Simulation summary

compound & symmetry & functional & remark & result & measured \\
\hline
Pt₂RhSn & P4/mmm & PBEsol+SOC & - & ρ(300 K) 39.0 micro-ohm cm & - \\
Ru2Si on InAs(001) & - & r²SCAN with HSE06 band edges & this method failed a lab check: a barrier's change between two contacts on one III–V crystal; this method failed a lab check: a barrier's change between two nitrides or other such compounds on Si or Ge & Schottky barrier Φn -0.53 eV; Schottky barrier Φp 0.78 eV & - \\
Ca₂Pt₉Al₁₆ & Immm & r2SCAN & - & average partial charge on calcium by Bader partitioning 1.43 e; average partial charge on platinum by Bader partitioning -3.70 e; average partial charge on aluminum by Bader partitioning 1.90 e & - \\
La2CuAg & Pmn21 & r2SCAN & - & g(EF) 0.51 per eV per atom & - \\
BaSr₂CoO₅ & I4/mcm & r²SCAN+U & - & rms atomic displacement of barium per Cartesian direction at 0 K 0.038 Å; rms atomic displacement of strontium per Cartesian direction at 0 K 0.040 Å; rms atomic displacement of cobalt per Cartesian direction at 0 K 0.038 Å; rms atomic displacement of oxygen per Cartesian direction at 0 K 0.066 Å & - \\
Ni₃InGa₂ & P6̄m2 & r2SCAN & - & formation energy per atom -0.30 eV per atom & - \\
ZrSi2-type HfGe₂ & - & r2SCAN & - & mean formation energy of a set of vacancies 0.59 eV & - \\
BiZrO₄ & P1̄ & r²SCANh & with spin-orbit coupling & signed distance to the hull of all other phases (positive above) 53 meV/atom & - \\
K2PbCu(NO2)6 & Fmmm & r²SCAN shifted to the HSE06 gap & - & refractive index na at 589 nm 1.98; refractive index nb at 589 nm 2.00; nc(589 nm) 1.77 & K2PbCu(NO2)6 (Fm-3): refractive index 1.8 (at 589 nm) \\
Cu₇Ag₂ & I4/mmm & r2SCAN & - & magnetic moment per atom 0.00 Bohr magnetons per atom & - \\
BaSn₂Sb₂ & R3̄m & r²SCAN+rVV10 & - & Pugh ratio (K/G) 1.44; longitudinal wave velocity 3.51 km/s; transverse elastic wave velocity vt 2.11 km/s; mean sound speed 2.33 km/s; TD 214 K; amorphous limit of the lattice thermal conductivity 0.41 W m⁻¹ K⁻¹ & - \\
Ta3Nb3W4Mo4 & Cmmm & PBEsol+DMFT & - & largest persistent d-electron local moment in the paramagnet 0.084 μB; maximum instantaneous local moment of a d shell 1.740 μB; QP mass enhancement 1.048 & - \\